Within AM05, Nb2V3Fe [R-3m] (+1.6% biaxial strain in the (0001) plane) is found to have a DOS within ~0.2 eV of E_F of 0.957 states/eV per atom.
Fe2Ta3Zr2 [C2/m, monoclinic] was studied in vdW-DF2, where its DOS within ~0.2 eV of E_F equals 0.902 states/eV per atom.
Within DFT-LDA, CoNi2Pt [P4/mmm, tetragonal] is found to have a DOS within ~0.2 eV of E_F of 1.498 states/eV per atom, an average v_F of 2.635 10⁵ m/s, a spin polarisation near the Fermi level of -58.50 % and a maximum atom-resolved spin moment of 1.619 μB.
Within DFT (PBEsol), the (11-20) Co2Ni5Pd surface [R3m, rhombohedral] (film 3.8 angstroms in thickness) is found to have a DOS within ~0.2 eV of E_F of 1.572 states/eV per atom, a spin polarisation near the Fermi level of -71.13 % and a maximum atom-resolved spin moment of 1.975 μB.
CGaTi3 [Cmcm, orthorhombic] was studied in r2SCAN+SOC, where its DOS within ~0.2 eV of E_F equals 0.616 states/eV per atom.
CuGeMn2 [P4/mmm, tetragonal] was studied in HSE06 hybrid DFT (remark: doubtful: it relaxed to a cell whose proportions differ from the given one's by over 8%), where its DOS within ~0.2 eV of E_F equals 0.208 states/eV per atom, its spin polarisation near the Fermi level equals 16.83 % and its maximum atom-resolved spin moment equals 4.345 μB.
Within r2SCAN meta-GGA, Pd3Sb2 [Ibam, orthorhombic] is found to have a DOS within ~0.2 eV of E_F of 0.390 states/eV per atom.
Within WC, AgPt [Pm-3m, cubic] is found to have a DOS within ~0.2 eV of E_F of 1.224 states/eV per atom and an average v_F of 3.170 10⁵ m/s.
FePd3Ni4 [I4/mmm] was studied in DFT-LDA, where its DOS within ~0.2 eV of E_F equals 1.050 states/eV per atom, its spin polarisation near the Fermi level equals -56.41 % and its maximum atom-resolved spin moment equals 2.896 μB.
Within DFT (PBEsol), Ag2Al3La [P6/mmm, hexagonal] is found to have a DOS within ~0.2 eV of E_F of 0.301 states/eV per atom, a Hill shear modulus of 54.60 GPa, a Hill Young's modulus E_H of 136.9 GPa, a c11 of 155.0 GPa, a c12 of 55.13 GPa and a c13 of 58.32 GPa.
Within SCAN+rVV10, BiMg2N [R-3m, rhombohedral] is found to have a DOS within ~0.2 eV of E_F of 0.138 states/eV per atom.
V2MoAu [P4/mmm] was studied in AM05, where its DOS within ~0.2 eV of E_F equals 1.107 states/eV per atom and its average v_F equals 2.700 10⁵ m/s.